Simulation summary

compound  symmetry  system  observed  method  remark  result
hexagonal AuHf6As2(10-10) surface  P-62m, #189  slab thickness = 12.8 Å  -  HSE  doubtful: it includes the strain energy of another functional's geometry  surface energy 1.7 J/m²
hexagonal Al3PtY3Si2  P-62m, #189  -  -  r²SCAN  -  volume 19 Å³ per atom
tetragonal Pt9NbY2  P4/mmm, #123  -  -  r²SCAN  -  field gradient Vzz (Y) 0.75 ×10²¹ V/m²; field gradient's asymmetry (Y) 0.00; field gradient Vzz (Nb) -2.18 ×10²¹ V/m²; field gradient's asymmetry (Nb) 0.00; quadrupole coupling size (Nb) 16.9 MHz; highest NQR line (Nb) 2.81 MHz
cubic TiLaO3  Pm-3m, #221  -  TiLaO3 (phase not stated): saturation moment per atom = 0.0014 μB (polycrystal, 4.2 K, weak ferromagnet, approximate value)  r2SCAN+U  -  net moment 0.2 μB per atom
YOI on MoSTe  -  -  -  r2SCAN+rVV10  -  binding energy 13.5 meV/Å²; spacing 3.95 Å; interface dipole -0.0568 eV
monoclinic TiH2P2O8  P21/c, #14  -  -  r2SCAN+rVV10  -  mean on site force constant (Ti) 402 N/m; mean on site force constant (H) 258 N/m; mean on site force constant (P) 1013 N/m; mean on site force constant (O) 400 N/m
monoclinic Al2Sr2SiO7  P21, #4  at a temperature of 600 K  -  r²SCAN  -  frequency below which heat is carried in 100 nm grains (50%) 68 cm-1; frequency below which heat is carried in 100 nm grains (90%) 392 cm-1
Na2NpTi2S6  C2/m  -  -  r²SCAN  -  magnetisation 0.24 T
monoclinic SrSb2  P21/m, #11  -  -  rev-vdW-DF2  -  energy of formation -0.7 eV per atom
CsPbPS4  Pnma  -  -  r2SCAN+rVV10  -  density 4.30 g/cm³
monoclinic SnHfSrS5  P21/m, #11  -  -  r²SCAN  -  density 4.79 g/cm³; energy above competing phases 24 meV/atom; cohesive energy 4.75 eV/atom
AgCuScAlS4  I-4  -  -  r²SCAN  -  energy of formation -1.1 eV per atom
triclinic I8BrCl3  P1, #1  -  -  HSE06+D3(BJ)  -  volume 38 Å³ per atom
tetragonal SrNa2SiSe4  I-42m, #121  -  -  PET-OMat-S (machine-learned potential)  doubtful: the cell is unstable against strain in DFT  elastic constant C11 47.79 GPa; elastic constant C12 10.36 GPa; elastic constant C13 15.53 GPa; elastic constant C33 47.34 GPa; elastic constant C44 7.71 GPa
Fe3Al  Pm-3n  -  Fe3Al (DO3, Fm-3m): density = 6.72 g/cm³ (listed for Cr-containing Fe3Al (about 5% Cr, minor Mo, Nb, Zr, B))  r²SCAN  -  density 6.57 g/cm³
triclinic Sc2Te3  P-1, #2  -  -  r2SCAN+rVV10  -  gap slope with pressure -90.7 meV/GPa; theoretical gap slope with log volume 3.84 eV; theoretical least direct gap slope with log volume 2.48 eV; hydrostatic bulk modulus 42.3 GPa